Task: estimate the r2SCAN+rVV10 result for a film of cubic TmAu(110) on monoclinic As2Se3(010), fit 2.
Answer: shortest nearest-neighbor distance across the interface 2.52 Å and interface dipole potential -1.13 eV

Q: What does mBEEF give for thortveitite-type Ca2As2O7?
A: The computed energy gap is 4.29 eV.

Q: What does r2SCAN meta-GGA give for Heusler MnRh2Ge (Fm-3m)?
A: The mean on-site interatomic force constant (IFC) for Rh is 155 N/m, the mean on-site interatomic force constant (IFC) for Mn is 175 N/m and the mean on-site interatomic force constant (IFC) for Ge is 125 N/m.

Q: What does r2SCAN+rVV10 give for Yb(IO3)3·2H2O (P-1)?
A: The distance between the nearest hydrogen and oxygen atoms is 0.97 Å, the distance between the nearest iodine and oxygen atoms is 1.80 Å and the distance between the nearest ytterbium and oxygen atoms is 2.30 Å.

Q: What does r2SCAN+rVV10 give for Y2HgS4 (I-4m2)?
A: The magnetization M is 0.00 μB per atom.

Task: estimate the r2SCAN+U result for BaMoP2O8 (C2/m).
Answer: energy separation to the next valence band of the same spin 0.37 eV

Task: estimate the r2SCAN+rVV10 result for the (001) surface plane of In4Cu2Ba14N7 (P2/m) (terminated by half a plane of In, with In beneath and, on the other side, terminated by half a plane of In, with 2 Ba beneath).
Answer: average surface energy 0.61 J m⁻² and half the trace of the mean surface stress tensor (tensile positive) 0.2 N/m

Q: What does r2SCAN+U give for NbCoBa4O8 (Cmmm) (600 K)?
A: The median mean free path of heat carriers is 23 nm, the v_median of heat-carrying phonons is 2.5 km s⁻¹ and the median phonon scattering time for heat-carrying modes is 7.7 ps.

Q: What does GGA-PBEsol give for AgCsC2 (P42/mmc)?
A: The lowest zone-center optical phonon frequency (negative if imaginary) is 28.42 cm⁻¹, the mean high-frequency relative permittivity is 3.356, the static refractive index n(0) averaged over directions is 1.832 and the birefringence (ne − no) is -0.220.

Q: What does r2SCAN meta-GGA give for Sn2Pt3S2 (R-3m)?
A: The volumetric mass density is 10.30 g/cm³, the atomization energy per atom is 4.59 eV atom⁻¹ and the DOS(EF) is 0.191 per eV per atom.

Task: estimate the r2SCAN meta-GGA result for Ce3W2N6 (I4/mmm).
Answer: per-atom electron population of the occupied N(2p) states 4.0 and occupied N 2p band center relative to the Fermi level -4.51 eV

Task: estimate the HSE06 hybrid DFT result for a vacancy–O defect pair (V_{N}–O_{N}) in sinoite (Si2N2O) (remark: v_N can rearrange into a lower defect).
Answer: pairing energy for O_{N}⁺ + V_{N}⁺ ⇌ (O_{N}-V_{N})²⁺ (positive means attraction) -0.46 eV, pairing energy for O_{N}⁺ + V_{N}⁻ ⇌ (O_{N}-V_{N})⁰ (positive means attraction) 2.21 eV, pairing energy for O_{N}⁰ + V_{N}⁻ ⇌ (O_{N}-V_{N})⁻ (positive means attraction) 1.62 eV and pairing energy for O_{N}⁻ + V_{N}⁻ ⇌ (O_{N}-V_{N})²⁻ (positive means attraction) 0.54 eV

Q: What does r2SCAN meta-GGA give for GaCo7Lu4 (R-3m)?
A: The magnetization M is 0.72 μB per atom.

Task: estimate the r2SCAN+SOC result for Bi3In3Se8 (R-3m).
Answer: average DOS within approximately ±0.4 eV of the Fermi level 0.299 states/eV per atom

Q: What does r2SCAN meta-GGA give for CuAc2SbS5 (Cmc21)?
A: The Sb quadrupolar coupling constant CQ (absolute value) is 167 MHz and the position of the highest-frequency peak in the antimony NQR spectrum is 49.3 MHz.

Task: estimate the r2SCAN meta-GGA result for Mg on Al's site next to Zn on Al's site in wurtzite AlN (P63mc).
Answer: pairing energy for Mg_{Al}⁰ + Zn_{Al}⁺ ⇌ (Mg_{Al}-Zn_{Al})⁺ (positive means attraction) 0.18 eV, pairing energy for Mg_{Al}⁰ + Zn_{Al}⁰ ⇌ (Mg_{Al}-Zn_{Al})⁰ (positive means attraction) 0.21 eV, pairing energy for Mg_{Al}⁻ + Zn_{Al}⁰ ⇌ (Mg_{Al}-Zn_{Al})⁻ (positive means attraction) 0.17 eV and pairing energy for Mg_{Al}⁻ + Zn_{Al}⁻ ⇌ (Mg_{Al}-Zn_{Al})²⁻ (positive means attraction) -0.62 eV